Ra2NpN3 (radium neptunium nitride) [Cmme, No. 67] was studied in r2SCAN meta-GGA, where its Np spin moment magnitude (with SOC) equals 1.24 μ_B. Pd2Zn3In intermetallic [P6/mmm, No. 191] was studied in r2SCAN meta-GGA, where its abs. cross section per particle volume (small sphere in water, 400–700 nm) equals 21 μm²/μm³ and its abs. cross section per particle volume (small sphere in water, 700–1350 nm) equals 5.6 μm²/μm³. Within r2SCAN+rVV10, chlorine monofluoride [P21/c, No. 14] is found to have a dNN(Cl–F) of 1.66 angstrom. Within r2SCAN meta-GGA, neutral interstitial sulfur in Cd6S5Se [Cm, No. 8] (24-atom supercell, referenced to the pure elements) is found to have a formation energy E_f of 1.46 eV. MoRu on a ZrO2 substrate was studied in r2SCAN meta-GGA (remark: a learned potential made the glass; this method failed a lab check: effective work function on HfO₂), where its effective work function (EWF) equals 4.16 eV. GeO8Si3 [P3221, No. 154] was studied in r2SCAN meta-GGA, where its Vzz at the Ge nucleus equals 1.42 ×10²¹ V/m², its Ge-site field-gradient asymmetry parameter equals 0.54, its magnitude of CQ(Ge) equals 6.75 MHz and its highest Ge NQR frequency equals 1.10 MHz. Al5N2As3 [R3m] was studied in DFT (PBEsol), where its lowest zone-center optical phonon frequency (negative if imaginary) equals 49.11 1/cm. RhPt4Au4 intermetallic [I4/mmm, No. 139] was studied in DFT-LDA, where its N(E) within ~0.4 eV of EF equals 1.180 states/eV per atom.